Calculated properties

Within r²SCAN+U, the (101) face of BaCu₂O₂ in I4₁/amd, no. 141 is found to have a surface energy per unit area of 0.8 J/m². The (110) face of CuHg₂GaSe₄ in I4̄, no. 82 was studied in r2SCAN, where its surface energy per unit area equals 0.3 J/m². Within r2SCAN, the (010) face of Co₅Ir₃ in C2/c, no. 15 is found to have a surface energy per unit area of 2.3 J/m². The (11-20) surface of Zr2Se in P63/mmc (3.5 Å film) was studied in r²SCAN+SOC (remark: doubtful: it includes the strain energy of another functional's geometry), where its surface energy per unit area equals 1.4 J/m². The (213̄0) face of ThO(CO₃) in P6̄2c, no. 190 was studied in r²SCAN+rVV10, where its surface energy per unit area equals 1.3 J/m². Within r2SCAN, the (101̄0) face of ordered Ti₃In₀.₅Ga₀.₅ in P6̄m2, no. 187 is found to have a surface energy per unit area of 1.8 J/m². The (131) face of Y₂Sc₄SiS₅ in C2/m, no. 12 was studied in r2SCAN, where its surface energy per unit area equals 0.7 J/m². The (110) surface of CaFe4Sb12 in Im-3 was studied in r2SCAN, where its surface energy per unit area equals 0.8 J/m². Within r2SCAN, the (001) face of Al₃AsS₃ in Cm, no. 8 is found to have a surface energy per unit area of 0.5 J/m². Within r2SCAN, the (401) face of V₈MoCr₂ in C2/m, no. 12 is found to have a surface energy per unit area of 2.7 J/m². The (113) face of WMnB in Fmmm, no. 69 was studied in r2SCAN, where its surface energy per unit area equals 2.6 J/m². Within r²SCAN+SOC, the (110) face of TiTa₂Nb₂ in C2/m, no. 12 (8.7 Å thick film) is found to have a surface energy per unit area of 2.5 J/m². The (11̄0) face of Zr₃Mn₂Ni₄ in P1̄, no. 2 was studied in r2SCAN, where its surface energy per unit area equals 2.0 J/m². The (001) surface of SrSeO4 in I41/a was studied in r2SCAN, where its surface energy per unit area equals 0.5 J/m². The (210) surface of ZnAl3 in Pm-3m was studied in r2SCAN, where its surface energy per unit area equals 1.0 J/m². Within HSE06, the (001) face of CeSF in P4/nmm, no. 129 (13.8 Å thick film) (remark: doubtful: it includes the strain energy of another functional's geometry) is found to have a surface energy per unit area of -1.8 J/m². Within HISS, the (11-20) surface of CrTiSiN in R3m (5.8 Å film) (remark: doubtful: it includes the strain energy of another functional's geometry) is found to have a surface energy per unit area of 1.3 J/m². Within r²SCAN+rVV10, the (112̄0) face of K₄ZnSb₂ in R3̄m, no. 166 (14.8 Å thick film) is found to have a surface energy per unit area of 0.3 J/m². Within PBEsol, the (010) face of Sr₃La₄Ge₁₃ in Cmcm, no. 63 is found to have a surface energy per unit area of 0.4 J/m². Within r2SCAN, the (100) surface of BiRe2O6 in C2/c is found to have a surface energy per unit area of 1.0 J/m². Within r2SCAN, the (210) surface of CoB in Pnma (ending in B over Co) is found to have a surface energy per unit area of 2.4 J/m². The (112̄0) face of LiCrSe₂ in R3̄m, no. 166 (3.7 Å thick film) was studied in r2SCAN, where its surface energy per unit area equals 0.6 J/m². The (210) face of ordered AlSb₀.₁₂₅P₀.₈₇₅ in F4̄3m, no. 216 was studied in r2SCAN (remark: may be polar), where its surface energy per unit area equals 1.3 J/m². Within r²SCAN+rVV10, the (001) surface of MgCd2As2 in P42/nmc is found to have a surface energy per unit area of 0.7 J/m².